{"compound": "Cu4ErGe2", "space_group": "P42/mnm", "method": "r2SCAN, harmonic, at constant volume", "harmonic heat capacity CV at 298 K (r2SCAN) [J/(mol K)]": 166.6}